First-principles data

| Compound | Space group | Functional | Result |
|---|---|---|---|
| K2AlBrCl4 | Pbcm | r²SCAN+rVV10 | unit cell volume (32 atoms) 1007 Å³ |
| TiTa3V2N6 | R32 | PET-OMat-S (machine-learned potential) | unit cell volume (hexagonal axes, Z = 3) 355.5 Å³ |
| V2Al5 | P4/mbm | PET-MAD-S 1.6 (machine-learned potential) | unit cell volume 215.1 Å³; number of atoms in the cell 14 |
| Mg2HgZn2Te5 | I-4m2 | GGA-PBEsol | unit cell volume 627.1 Å³; number of formula units Z 2 |
| Zr2FeCo | P4/mmm | MACE-MPA-0 (machine-learned potential) | unit cell volume (4 atoms) 64.59 Å³ |
| CaF2-type cobalt disilicide | - | HSE06 | unit cell volume (12 atoms) 148.5 Å³; volume per atom 12.38 Å³ |
| BaMg5Zn2 | Immm | r²SCAN | unit cell volume (16 atoms) 398.1 Å³ |
| CrPaTe4 | C2/m | r²SCAN+rVV10 | unit cell volume 387.0 Å³; number of atoms in the cell 12 |
| MoReTe4 | P-6m2 | rev-vdW-DF2 | unit cell volume 153.0 Å³; number of formula units Z 1 |
| KBiTe2 | R3m | LDA | unit cell volume (hexagonal axes, 12 atoms) 421.7 Å³ |
| Pt3Cd2Cu | P-3m1 | HSE06 | unit cell volume (6 atoms) 95.96 Å³ |
| Al3As2Sb | P3m1 | vdW-DF-cx | unit cell volume (6 atoms) 153.4 Å³ |
| CoNi3 | R-3m | LDA | unit cell volume (hexagonal axes, 12 atoms) 120.4 Å³ |
| Zr5N4 | C2/m | r²SCAN | unit cell volume (Z = 2) 242.3 Å³ |
| CaGaN | P4/nmm | r²SCAN | unit cell volume 95.22 Å³; number of formula units Z 2 |
| MgBe3P2N6 | P1 | r²SCAN | unit cell volume (12 atoms) 102.1 Å³ |
| LuSc2F9 | Cmmm | PET-MAD-S 1.6 (machine-learned potential) | unit cell volume (24 atoms) 415.3 Å³ |
| Nb4NiPt3Si8 | I-42m | r²SCAN | unit cell volume (32 atoms) 477.1 Å³ |
| Cs2TaCl4I2 | I4/mmm | GGA-PBEsol | unit cell volume 609.2 Å³; number of formula units Z 2; volume per atom 33.84 Å³ |
| LaCo4Sn3Sb9 | P1 | r²SCAN+rVV10 | unit cell volume 375.0 Å³; number of atoms in the cell 17 |
| Zr4Zn2O | Fd-3m | r²SCAN | unit cell volume (112 atoms) 1923 Å³ |
| LiAgSO4 | I-4 | r²SCAN | unit cell volume (Z = 2) 193.4 Å³; volume per atom 13.82 Å³ |
| Mg4SnSiO8 | F-43m | PET-OMAD-S (machine-learned potential) | unit cell volume (56 atoms) 584.9 Å³ |
| Zr4CoAg | P4/mcc | r²SCAN | unit cell volume (12 atoms) 238.6 Å³ |